Simulation summary

* α-Zn3(PO4)2 in C2/c, (001) surface, ending in ZnO over O: DFT-r2SCAN specific surface energy 0.5 J m-2
* mercury selenide(001) slab in Pmmn, film 6.4 angstroms in thickness: DFT-r2SCAN (remark: doubtful: it includes the strain energy of another functional's geometry) specific surface energy 0.3 J m-2
* Li2HgHfF8 in I-4, (211) surface: DFT-r2SCAN specific surface energy 0.6 J m-2
* alpha-tetraarsenic tetrasulfide(10$\bar{2}$) slab: r2SCAN+rVV10 specific surface energy 0.2 J m-2
* Co$_{6}$RhPt(10$\bar{1}$1) slab in P$\bar{6}$m2: DFT-r2SCAN specific surface energy 2.4 J m-2
* PdAg5Sn2 in P3m1, (11-20) surface, 6.1 Å film: DFT-r2SCAN specific surface energy 0.6 J m-2
* Ta5Re2Pd in P4/mmm, (001) surface: DFT-r2SCAN specific surface energy 3.0 J m-2
* Fe$_{2}$IrAl$_{3}$(101) slab in P4/mmm, film 11.0 angstroms in thickness: PET-OMat-S (machine-learned potential) specific surface energy 2.2 J m-2
* Pb2HgS2I2 in C2/m, (010) surface, 8.9 Å film: HISS (remark: doubtful: it includes the strain energy of another functional's geometry) specific surface energy 0.2 J m-2
* half-Heusler ZrPdSn(111) slab: r2SCAN+rVV10 specific surface energy 1.9 J m-2
* Sn$_{4}$S$_{5}$(20$\bar{1}$) slab in C2/m: DFT-r2SCAN specific surface energy 0.1 J m-2
* Cs$_{3}$AsTe$_{3}$(011) slab in P2$_{1}$/m: r2SCAN+rVV10 specific surface energy 0.2 J m-2